Cu12Sb4S13 (I-43m) by vdW-DF-cx → cell volume V (Z = 2) 1071 Å³